Co2FeGa intermetallic (Fm-3m) by HSE06 hybrid DFT -> unit cell volume 193.8 Å³, number of formula units Z 4
magnesium silicon arsenide (MgSiAs2) (P3m1) by r2SCAN meta-GGA -> unit cell volume 95.91 Å³, number of formula units Z 1, volume per atom 23.98 Å³
Mg2PBr (R3m) by GGA-PBE -> unit-cell volume (hexagonal axes, 12 atoms) 340.2 Å³
Y3C2Br (P-3m1) by DFT-LDA -> unit cell volume (Z = 1) 110.0 Å³